We ran N12 on SnGaNb6 in No. 200 and found that its volume of the unit cell is 140.8 Å³ and its number of atoms in the cell is 8.